DFT results

DFT (LDA) gives Re₂FeSn₃ (Cmmm) a unit cell volume (Z = 2) of 226.8 Å³.